At the r2SCAN level, Mg$_{3}$Li$_{12}$Si$_{4}$ in #220 shows a modulus of the magnesium nuclear quadrupole coupling e²Qq/h of 2.48 MHz, a max. NQR freq. (Mg) of 0.745 MHz, an electric field gradient V$_{zz}$ at Si of -0.74 ×10²¹ V/m² and an EFG asymmetry parameter η at the Si site of 0.00.